Simulation summary

Compound  Space group  System  Functional  Result
HgPbO$_2$  R$\bar{3}$m, #166  -  PBE  minimum optical phonon frequency ω$_{min}$ at the Γ point (imaginary modes negative) 41.79 cm^-1
α-ThSi2-type LaSi$_2$  -  constrained to the SrSi$_2$ lattice  PBEsol  product of resistivity and electron mean free path along the c direction 14.70 10⁻¹⁶ Ω m²
Pb2BiO2(AsO4)  Cmc21  -  r2SCAN  crystal density 7.98 g/cm³; energy relative to the most stable decomposition products 8 meV atom⁻¹; cohesive energy 4.17 eV atom⁻¹
NiBaN  Pnma, #62  -  PBEsol+DMFT at 600 K, paramagnetic  correlation-induced mass enhancement calculated with DMFT 1.5; electronic specific heat coefficient γ per formula unit from dynamical mean-field theory 7.3 mJ/(mol K²); largest single-axis instantaneous local moment from dynamical mean-field theory 1.03 μB; largest dynamically screened local magnetic moment along a single axis in the paramagnetic phase (DMFT) 0.2 μB; paramagnetic DMFT band gap 0.0 eV